{"formula": "rhombohedral InAlS2", "sg": "R3m, No. 160", "xc": "HSE06+D3", "unit cell volume (hexagonal axes) [Å³]": 274.4, "number of atoms in the cell": 12}
{"formula": "orthorhombic Nb3WMo3", "sg": "Fmm2, No. 42", "xc": "r²SCAN", "unit cell volume [Å³]": 464.8, "number of formula units Z": 4}
{"formula": "tetragonal SrAgZn", "sg": "P4/nmm, No. 129", "xc": "PET-MAD-S 1.6 (machine-learned potential)", "unit cell volume (Z = 2) [Å³]": 155.6}
{"formula": "orthorhombic B4PN3", "sg": "Imm2, No. 44", "xc": "rVV10", "unit cell volume (16 atoms) [Å³]": 177.5}
{"formula": "trigonal In2Al4As3P3", "sg": "P3m1, No. 156", "xc": "PET-OMat-S (machine-learned potential)", "unit cell volume (12 atoms) [Å³]": 287.5}
{"formula": "orthorhombic Ca2MoCuN2", "sg": "Pmmm, No. 47", "xc": "PET-OMat-S (machine-learned potential)", "unit cell volume (Z = 1) [Å³]": 99.45, "volume per atom [Å³]": 16.57}
{"formula": "monoclinic RbK2GdCr2O8", "sg": "C2, No. 5", "xc": "r2SCAN+U", "unit cell volume [Å³]": 464.0, "number of atoms in the cell": 28}
{"formula": "orthorhombic HfSi2C3", "sg": "Pmm2, No. 25", "xc": "PET-OMAD-S (machine-learned potential)", "unit cell volume [Å³]": 144.6, "number of formula units Z": 2, "volume per atom [Å³]": 12.05}
{"formula": "InAlSb2", "sg": "R3m", "xc": "optB86b-vdW", "unit cell volume (hexagonal axes, 24 atoms) [Å³]": 781.2, "volume per atom [Å³]": 32.55}
{"formula": "Ca2PtSe", "sg": "R-3m", "xc": "r²SCAN", "unit cell volume (hexagonal axes, 12 atoms) [Å³]": 305.8}
{"formula": "MgCdHgSe3", "sg": "P3m1", "xc": "PET-MAD-S 1.6 (machine-learned potential)", "unit cell volume [Å³]": 169.9, "number of atoms in the cell": 6}
{"formula": "tetragonal Fe8GaP4", "sg": "I4/m, No. 87", "xc": "MACE-MPA-0 (machine-learned potential)", "unit cell volume [Å³]": 307.6, "number of formula units Z": 2}
{"formula": "triclinic Y11Bi4InS24", "sg": "P-1, No. 2", "xc": "HSE06", "unit cell volume (40 atoms) [Å³]": 1038}
{"formula": "monoclinic Mg2BN2Br", "sg": "C2/c, No. 15", "xc": "PBEsol", "unit cell volume (Z = 4) [Å³]": 368.1, "volume per atom [Å³]": 15.34}
{"formula": "cubic Ac3Cu3Sb4", "sg": "I-43d, No. 220", "xc": "r²SCAN", "unit cell volume (Z = 4) [Å³]": 1047}
{"formula": "orthorhombic NbIrB3", "sg": "Cmcm, No. 63", "xc": "r²SCAN", "unit cell volume (20 atoms) [Å³]": 191.8}
{"formula": "Dy2CrBC", "sg": "Pnma", "xc": "PBE", "unit cell volume (20 atoms) [Å³]": 337.6, "volume per atom [Å³]": 16.88}
{"formula": "YAgCu", "sg": "I4mm", "xc": "r²SCAN", "unit cell volume [Å³]": 116.5, "number of formula units Z": 2, "volume per atom [Å³]": 19.41}
{"formula": "cubic AlInGa6Sb8", "sg": "F-43m, No. 216", "xc": "PET-OMAD-S+D3(BJ) (machine-learned potential)", "unit cell volume [Å³]": 1810, "number of atoms in the cell": 64, "volume per atom [Å³]": 28.28}
{"formula": "tetragonal BaAu6Si2", "sg": "P4/mmm, No. 123", "xc": "r²SCAN", "unit cell volume (Z = 1) [Å³]": 209.2}
{"formula": "monoclinic Y2MgSiO6", "sg": "P21/c, No. 14", "xc": "r2SCAN+U", "unit cell volume (40 atoms) [Å³]": 494.0}
{"formula": "monoclinic AuIn", "sg": "P21/m, No. 11", "xc": "MACE-MPA-0 (machine-learned potential)", "unit cell volume [Å³]": 87.42, "number of formula units Z": 2, "volume per atom [Å³]": 21.85}
{"formula": "tetragonal Cs2KRbSe2", "sg": "P-4m2, No. 115", "xc": "PET-MAD-S 1.6+D3(BJ) (machine-learned potential)", "unit cell volume (6 atoms) [Å³]": 268.3, "volume per atom [Å³]": 44.71}
{"formula": "Tl2SeO4", "sg": "Pnma", "xc": "r²SCAN", "unit cell volume (28 atoms) [Å³]": 529.2}